Within DFT-r2SCAN, MnPd9Bi2 (P4/mmm) (remark: metallic, and in good metals electrons carry most of the heat) is found to have a bulk modulus divided by modulus of rigidity of 2.94, a vl of 4.23 km s⁻¹, a transverse acoustic velocity of 2.05 km s⁻¹, an average sound speed v_avg of 2.30 km s⁻¹, a Debye characteristic temperature of 269 K and a minimum lattice thermal conductivity κ_min of 0.72 W/(m K).